r2SCAN meta-GGA predicts that K2PdF6 (space group P-3m1) has an ω_LO,max of 634 cm⁻¹.
r2SCAN+U and HSE06 predicts that kotoite-type trinickel diborate has an ω_LO,max of 1405 cm⁻¹.